## KAu3Cd2 (space group Cmcm), (221) surface
r²SCAN results
remark: perhaps lowered by a distortion
γ_surf: 0.6 J/m^2

## Si₀.₀₉₃₇₅Ge₀.₉₀₆₂₅–In₀.₄₃₇₅Al₀.₅₆₂₅P heterointerface, strained to Ge (110)
HSE06 + SOC results
ΔE_v (Si₀.₀₉₃₇₅Ge₀.₉₀₆₂₅ relative to In₀.₄₃₇₅Al₀.₅₆₂₅P): 1.345 eV
computed bandgap of Si₀.₀₉₃₇₅Ge₀.₉₀₆₂₅: 0.749 eV
computed bandgap of In₀.₄₃₇₅Al₀.₅₆₂₅P: 2.196 eV

## Ga₃AlN₂As₂ (space group P3m1)
MACE-MPA-0 (machine-learned potential) results
mean atomic volume: 17 A^3/atom

## LaAg₄Al₈ (space group I4/mmm)
r²SCAN results
λ at the reflectance dip: 520 nm
R at the reflectance dip: 65 %

## Cs2Lu2Bi2S (space group I4/mmm), +0.8% uniaxial strain along [100]
GGA-PBEsol results
mean atomic volume: 37 A^3/atom

## ZrCoIrAl (space group F-43m)
r²SCAN results
formation enthalpy: -0.8 eV atom⁻¹

## F-43m ZnTe(110) on F-43m ScPtSb(110)
r2SCAN+rVV10 with HSE06 band edges results
ΔE_v (ZnTe relative to ScPtSb): -1.46 eV
ΔE_c (ZnTe relative to ScPtSb): -0.202 eV

## (11-20)-oriented CuPt-ordered In₀.₅Ga₀.₅P surface (space group R3m), outermost layer InGaP₂, subsurface InGaP₂
r²SCAN results
out-of-plane displacement of outer gallium atoms (positive away from the slab centre): -0.54 Å
out-of-plane displacement of outer indium atoms (positive away from the slab centre): -0.31 Å